First-principles data

cubic Xe(100)/orthorhombic CuSbS<sub>2</sub>(001) was studied in r2SCAN+rVV10 with HSE06 band edges, where its valence-band edge of Xe above that of CuSbS<sub>2</sub> equals -2.10 eV and its conduction-band edge of Xe above that of CuSbS<sub>2</sub> equals 3.23 eV.

An aluminum-for-magnesium substitution (Al<sub>Mg</sub>) in MgZnSe<sub>2</sub> (#160) was studied in HSE, where its trap level E<sub>t</sub> − E<sub>v</sub> (+1/0) equals 2.73 eV and its trap depth E<sub>c</sub> − E<sub>t</sub> (+1/0) equals 0.04 eV.

ZrTiSbAs (#187) was studied in r²SCAN, where its magnitude of e²qQ/h at the Ti site equals 8.87 MHz, its Ti NQR frequency ν<sub>NQR</sub> (highest line) equals 1.90 MHz, its principal component of the electric field gradient at the arsenic site equals 2.37 ×10²¹ V/m², its η<sub>Q</sub>(As) equals 0.00, its magnitude of e²qQ/h at the As site equals 17.8 MHz and its As NQR frequency ν<sub>NQR</sub> (highest line) equals 8.90 MHz.

Within r²SCAN, SrCuF<sub>6</sub> (#166) is found to have a C<sub>11</sub> of 92.3 GPa, a C<sub>12</sub> of 52.6 GPa, a C<sub>13</sub> of 39.9 GPa, a C<sub>33</sub> of 165 GPa, a C<sub>44</sub> of 13.4 GPa and a C<sub>14</sub> of -8.6 GPa.

Zr3Ni4Ge4 (Immm) (+2.4% biaxial strain in the (001) plane) was studied in r²SCAN, where its longest Ge bond length in the first coordination shell equals 2.905 Å and its strain perpendicular to the (001) plane equals -1.354 %.

Within r²SCAN, Mn2RuRh (P4/mmm) is found to have an imaginary part of the interband dielectric function at 0.5 eV of 99, an imaginary part of the interband dielectric function at 0.75 eV of 81, an imaginary part of the interband dielectric function at 1 eV of 44, an imaginary part of the interband dielectric function at 1.25 eV of 40, an imaginary part of the interband dielectric function at 1.5 eV of 34 and an imaginary part of the interband dielectric function at 2 eV of 21.

Within r2SCAN+rVV10, CeCdBi2 (I4/mmm) is found to have a density of states at the Fermi energy including spin-orbit interaction of 0.71 per eV per atom.

Within r²SCAN, Ag<sub>2</sub>Au<sub>4</sub>Sb (#139) is found to have a η<sub>Q</sub>(Ag) of 0.00, a principal component of the electric field gradient at the antimony site of 12.7 ×10²¹ V/m², a η<sub>Q</sub>(Sb) of 0.00, a magnitude of e²qQ/h at the Sb site of 166 MHz and a Sb NQR frequency ν<sub>NQR</sub> (highest line) of 49.8 MHz.

Ru<sub>2</sub>TaGe (#139) was studied in r²SCAN, where its ρ equals 12.8 g/cc.

Within r²SCAN, HfZr<sub>2</sub>Ru<sub>3</sub> (#123) is found to have a V/N of 17.2 A^3/atom.

Within r2SCAN with HSE06 band edges, a nitrogen-for-oxygen substitution (N<sub>O</sub>) in Mg<sub>2</sub>CdZnO<sub>4</sub> (#121) (in the growth that favours it most) is found to have a ΔH<sub>f</sub> (E<sub>F</sub> = E<sub>VBM</sub> + E<sub>g</sub>/2) of 3.69 eV.

Within r2SCAN+rVV10, Ir(111) on MgCO3(10−14) (calcite structure) is found to have an interfacial separation of 2.40 Å.

Within r²SCAN, MgHg3S2Te2 (R3m) (-2% biaxial strain in the (0001) plane) is found to have a lowest zone-center optical phonon frequency (negative if imaginary) of 16.78 cm-1.

Within r²SCAN, manganese in an interstitial position (Mn<sub>i</sub>) in Ba<sub>2</sub>Y<sub>2</sub>O<sub>5</sub> (#12) (remark: for that concentration alone, with the framework broken) is found to have a binding energy of an extra manganese atom to the host lattice of -3.29 eV.

Within r²SCAN, a neutral vacant iron site (Va<sub>Fe</sub>) in Fe<sub>2</sub>VAl (#139) (remark: unsure) is found to have a ΔM<sub>tot</sub> per vacancy of 0.00 μ_B.

Within r²SCAN, CaNb<sub>3</sub>S<sub>6</sub> (#182) is found to have a DOS at E<sub>F</sub> of 0.38 per eV per atom.

Within r²SCAN, MgS (#160) (at 300 K) is found to have a lattice thermal conductivity κ<sub>L</sub> in the a direction of 36 W/mK, a lattice thermal conductivity along the b axis of 36 W/mK and a phonon thermal conductivity parallel to c of 31 W/mK.

Within r²SCAN, Nb<sub>2</sub>V<sub>3</sub>Ni (#166) is found to have a magnitude of e²qQ/h at the V site of 3.72 MHz, a V NQR frequency ν<sub>NQR</sub> (highest line) of 0.778 MHz, a principal component of the electric field gradient at the nickel site of 0.38 ×10²¹ V/m², a η<sub>Q</sub>(Ni) of 0.00, a magnitude of e²qQ/h at the Ni site of 1.49 MHz and a Ni NQR frequency ν<sub>NQR</sub> (highest line) of 0.746 MHz.

Within r²SCAN, C24H20BNa (I-42m) (remark: signs depend on the cell's orientation) is found to have a second-order nonlinear coefficient d<sub>14</sub> of 0.26 pm/V.

Within r²SCAN, GaAl<sub>3</sub>P<sub>3</sub>As (#156) is found to have a lowest zone-center optical phonon frequency (negative if imaginary) of 70.26 cm-1, a relative permittivity ε<sub>r</sub> (electronic contribution, averaged over directions) of 8.053 and a directionally averaged long-wavelength refractive index of 2.838.

Within SevenNet-0 (machine-learned potential), Ag2Sb2SeS5 (Cm) (at 1.5 GPa) is found to have a V/N of 24.3 A^3/atom.

Within r²SCAN, MnFe<sub>3</sub> (#139) is found to have an unscreened Drude plasma frequency ħω_p of 3.55 eV, a lowest bare plasma energy over all polarisations of 3.07 eV, an energy of the lowest-lying plasmon of 11.38 eV, a LSPR quality factor −ε′/ε″ (λ = 633 nm) of 0.32, a solar absorptance of an opaque sample of 36 % and a visible light transmittance of a 10 nm film of 17 %.

Sc<sub>3</sub>IrAg<sub>2</sub> (#65) was studied in r²SCAN, where its ε′(633 nm) equals -3.6 and its imaginary relative permittivity (2nk) at 633 nm equals 9.1.

Within r²SCAN, Mg<sub>5</sub>Pd<sub>6</sub>As (#65) is found to have a shear elastic modulus of 22.6 GPa, a Young modulus of 63.4 GPa, a ν of 0.40, a ρ of 7.39 g/cc, a K of 110 GPa and an elastic anisotropy index Aᵁ of 20.

Electrons in AlPS4 (I222) was studied in HSE06 + SOC, where its thermopower at room temperature for a doping level of 1e+18 cm⁻³ equals -516 uV/K, its thermopower at room temperature for a doping level of 1e+19 cm⁻³ equals -320 uV/K, its thermopower at room temperature for a doping level of 1e+20 cm⁻³ equals -139 uV/K and its thermopower at room temperature for a doping level of 1e+21 cm⁻³ equals -36 uV/K.

Within r²SCAN, Y<sub>2</sub>Rh<sub>3</sub>ZnGa<sub>4</sub> (#115) is found to have an electron occupation of the 4d subshell per yttrium atom of 1.9, a centre of gravity of the occupied Y 4d states with respect to the Fermi energy of -2.57 eV, an electron occupation of the 4d subshell per rhodium atom of 8.4, a centre of gravity of the occupied Rh 4d states with respect to the Fermi energy of -2.57 eV, an electron occupation of the 3d subshell per zinc atom of 9.9 and a centre of gravity of the occupied Zn 3d states with respect to the Fermi energy of -7.57 eV.

KIn(TeO3)2 (Pnma) was studied in r²SCAN, where its electronic part of the relative permittivity (ε<sub>el</sub>) equals 3.62, its ionic contribution to the dielectric constant equals 4.99, its refractive index n equals 1.90, its optical birefringence equals 0.083, its normal-incidence reflectance below the band gap equals 0.097 and its electronic part of the polarisability (α<sub>el</sub>) equals 18.1 Å³ per formula unit.

Within SG4, ScAg<sub>5</sub> (#12) (+1% biaxial strain in the (010) plane) is found to have a computed E<sub>gap</sub> of 0.00 eV.

BaAg2SiF8 (P2/m) was studied in r²SCAN, where its electron Fröhlich coupling constant equals 4.88, its conduction-band polaron binding energy equals 177 meV, its conduction-band polaron mass equals 2.1 m0, its valence-band Fröhlich constant equals 19.0 and its mean energy of the longitudinal polar phonons equals 34 meV.

BaFe<sub>2</sub>(PO<sub>4</sub>)<sub>2</sub> (#1) (at 600 K) was studied in r2SCAN+U, where its intragranular κ<sub>lat</sub> along the a axis (grain size 100 nm) equals 1.8 W/mK, its κ<sub>L</sub> along b in a single 100 nm grain equals 1.9 W/mK and its grain-interior phonon thermal conductivity parallel to c at 100 nm grain size equals 1.1 W/mK.

Cs2AgVS4 (Fddd) (on the r2SCAN+rVV10 structure) was studied in G0W0 and the Bethe-Salpeter equation, for the lowest exciton, which may be dark or indirect (remark: estimated for the indirect exciton, with the direct one at 1.82 eV), where its computed E<sub>g</sub>^opt equals 1.66 eV.

Sc5PdIn4 (P4/mmm) was studied in r²SCAN, where its electron occupation of the 5p subshell per indium atom equals 2.5 and its centre of gravity of the occupied In 5p states with respect to the Fermi energy equals -2.54 eV.